Simulation summary

KRbAgRhF6 (F-43m) by r²SCAN+D3(BJ) (remark: doubtful) => hole mass (harmonic mean over directions) 5.661 m_e
B replacing Al or In at the interface of In0.5Al0.5As grown on InP(001), 1.43×10¹⁴ cm⁻² by DFT-r2SCAN => segregation energy (from the interior of InP) -0.09 eV, segregation energy (from the interior of In0.5Al0.5As) -0.24 eV, partition energy (inside In0.5Al0.5As less inside InP) 0.14 eV, shift of the band offsets (In0.5Al0.5As less InP) 0.00 eV
L12 TaCo3 by DFT-r2SCAN => density 12.56 g/cm³, cohesive energy 5.57 eV/atom, states at Fermi level 0.67 per eV per atom; vs experiment: density = 12.25 g/cm³ (α, Cu3Au type, X-ray density, metastable phase, X-ray diffraction)
elpasolite K2NaInF6 by DFT-r2SCAN => net moment 0.00 μB/atom
CsMnN2 (Cmce) by DFT-r2SCAN => quadrupole coupling size (Mn) 20.4 MHz, highest NQR line (Mn) 5.97 MHz
Ga0.5625In0.4375As/In0.4375Al0.5Ga0.0625As0.6875P0.3125 heterostructure on In0.375Al0.625As(001) by HSE06 + SOC => electron barrier from the first layer into the second 0.628 eV, hole barrier from the first layer into the second 0.384 eV, calculated first layer's gap 0.719 eV, calculated second layer's gap 1.73 eV
C6H2Cl3NO2 (P-1) by r²SCAN+rVV10 shifted to the HSE06 gap => refractive index at long wavelengths 1.87, electronic permittivity 3.49, refractive index at 589 nm 1.94, birefringence at long wavelengths 0.346, birefringence at 589 nm 0.412, Abbe number 14
gamma-Y2Si2O7 (P21/c), interstitial Si by r²SCAN with HSE06 band edges (remark: further charges may be stable) => unpaired electrons (charge +4) 0.00, unpaired electrons (charge +2) 0.00, unpaired electrons (charge +1) 1, unpaired electrons (charge 0) 0.00, unpaired electrons (charge -2) 0.00
Li4Ba3Si2N6 (C2/m) by DFT-r2SCAN => calculated least direct gap 2.07 eV
Y2Mg3In3 (Pmmm) by DFT-r2SCAN => elastic constant (C11) 93.1 GPa, elastic constant (C12) 24.7 GPa, elastic constant (C13) 49.7 GPa, elastic constant (C22) 95.4 GPa, elastic constant (C23) 35.9 GPa, elastic constant (C33) 88.1 GPa
Ca3CrTa3N8 (R-3m) by DFT-r2SCAN => elastic constant (C11) 415 GPa, elastic constant (C12) 88.6 GPa, elastic constant (C13) 82.0 GPa, elastic constant (C33) 340 GPa, elastic constant (C44) 108 GPa, elastic constant (C14) -20.6 GPa
TiNiRuPt (Pmmm) by DFT-r2SCAN => calculated band gap 0.00 eV
CuAg9 (Pmmm) by DFT-r2SCAN => interband ε2 (3 eV) 1.5, interband ε2 (5 eV) 4.1
Ni6Pt24PbBi (P4/mmm) by DFT-r2SCAN (remark: the magnetic order is undecided) => largest atomic moment 1.24 μB, magnetisation 0.28 T, size of the spin polarisation at Fermi level 5 %
TiTaC2 (I41/amd) by DFT-r2SCAN => bulk modulus 303 GPa
Ba2InAlTe5 (Cmc21) by r²SCAN+rVV10 => highest phonon frequency 349 cm-1, mean phonon frequency 109 cm-1, Debye temperature of the mean phonon frequency 210 K, widest phonon gap 91 cm-1, zero point energy 20.4 meV/atom, isochoric specific heat at 298 K 0.206 J/(g K)